Simulation summary

We ran r2SCAN+rVV10 on ZnBeTe2 in P-4m2 (temperature: 300) and found that its lattice contribution to the c-axis thermal conductivity at 300 K from Boltzmann transport theory at the r2SCAN level is 18.84 W m-1 K-1 and its increase in lattice thermal conductivity on isotopic purification at 300 K (dispersion-corrected r2SCAN) is 9.4 %.
We ran DFT-r2SCAN on behierite (TaBO$_4$) (temperature: 300) and found that its lattice contribution to the c-axis thermal conductivity at 300 K from Boltzmann transport theory at the r2SCAN level is 52.00 W m-1 K-1 and its lattice heat conductivity over linear thermal expansivity (λ$_{lat}$/α) at 300 K with the r2SCAN functional is 15.03 MW/m.
When monoclinic LuCu$_6$Ta$_7$O$_{22}$ in #5 (temperature: 300) is calculated with DFT-r2SCAN, the lattice contribution to the c-axis thermal conductivity at 300 K from Boltzmann transport theory at the r2SCAN level is 1.90 W m-1 K-1.
We ran r2SCAN+rVV10 on zinc-blende MgSe in #216 (temperature: 300) and found that its lattice contribution to the c-axis thermal conductivity at 300 K from Boltzmann transport theory at the r2SCAN level is 25.41 W m-1 K-1.
We ran r2SCAN+rVV10 on rhombohedral CdGaSbTe in #160 (temperature: 300, grain: 50) and found that its lattice contribution to the c-axis thermal conductivity at 300 K from Boltzmann transport theory at the r2SCAN level is 6.02 W m-1 K-1 and its fraction of lattice thermal conductivity κ$_L$ retained in 50 nm grains at 300 K in r2SCAN with van der Waals interactions is 45.1 %.